{"compound": "GePoO₄", "space_group": "I4₁/amd", "method": "r²SCAN", "electric field gradient (EFG) Vzz at germanium nuclei [×10²¹ V/m²]": -6.56, "germanium electric field gradient (EFG) asymmetry parameter": 0.00, "magnitude of the Ge quadrupole coupling constant [MHz]": 31.1, "highest-frequency Ge NQR line [MHz]": 5.18, "electric field gradient (EFG) Vzz at polonium nuclei [×10²¹ V/m²]": -7.41, "polonium electric field gradient (EFG) asymmetry parameter": 0.00}